Simulation summary

Crystal	Symmetry	Theory	Result
Rb3PdO2	Pnnm, No. 58	r2SCAN	unit cell volume 303.4 Å³; number of atoms in the cell 12
Ba6AsP3	R3, No. 146	r²SCAN+rVV10	unit cell volume (hexagonal axes) 1241 Å³; number of formula units Z 3; volume per atom 41.37 Å³
titanite-type CaGe2O5	C2/c	r2SCAN	unit cell volume (Z = 4) 366.6 Å³; volume per atom 11.46 Å³
Sn3SiO8	P2, No. 3	PBEsol	unit cell volume 129.8 Å³; number of formula units Z 1